Simulation summary

- Pb2CdSnTe4 (lead cadmium tin telluride) (space group R3m): LDA formation energy per atom -0.3 eV/atom
- LaFeAl5 intermetallic (space group P4/mmm): r²SCAN formation energy per atom -0.3 eV/atom